Calculated properties

DFT-r2SCAN predicts that a (1 0 0) slab of rock-salt cerium mononitride (CeN termination above CeN) has a moment within spheres of topmost atoms (Ce) of 0.78 μB.
DFT-r2SCAN predicts that PdCu$_{2}$Ag$_{2}$ (#38) has a mean distance from Pd to its 12 nearest neighbours of 2.745 Å.
r²SCAN+rVV10 predicts that C$_{11}$H$_{10}$Br$_{2}$N$_{4}$ (#15) has an electrons per atom (filled shells, C 2p) of 2.7, a band centre from the valence band top (filled shells, C 2p) of -5.73 eV, an electrons per atom (filled shells, H 1s) of 0.7, a band centre from the valence band top (filled shells, H 1s) of -6.61 eV, an electrons per atom (filled shells, N 2p) of 3.6 and a band centre from the valence band top (filled shells, N 2p) of -4.69 eV.
Eliashberg theory (on r²SCAN's linear response, with PBEsol's spin-orbit correction) predicts that Ta5W4 (I4/mmm) has a product of λ and the phonons' mean square energy in r2SCAN, with any correction for spin-orbit coupling of 126 meV² and a logarithmic mean energy of the phonons that couple in r2SCAN, with any correction for spin-orbit coupling of 15.8 meV.
r²SCAN+D3(BJ) gives germanium ditelluride (#14) a lowest optical phonon at the zone centre (negative if imaginary) of 25.43 cm⁻¹.
r²SCAN shifted to the HSE06 gap predicts that RbHClF (#46) has an onset of direct absorption at 1 per μm of 6.54 eV, a calculated onset above band gap of 0.13 eV, an onset of direct absorption at 10 per μm of 7.78 eV, a direct absorption at 589 nm of 0.00 per μm and an efficiency of an ideal solar cell 0.5 μm thick by direct absorption of 0.0 %.
DFT-r2SCAN gives TiWGe (Pnma) a field gradient Vzz (Ti) of 2.54 ×10²¹ V/m², a field gradient's asymmetry (Ti) of 0.40, a quadrupole coupling size (Ti) of 15.1 MHz, a highest NQR line (Ti) of 3.19 MHz, a field gradient Vzz (W) of -19.3 ×10²¹ V/m² and a field gradient's asymmetry (W) of 0.08.
vdW-DF3-opt2 gives WMoS4 (P-6m2) (+4.5% biaxial strain in the (0001) plane) an energy relative to the unstrained cell of 57.80 meV/atom and a mean in-plane stress, positive in tension of 10.97 GPa.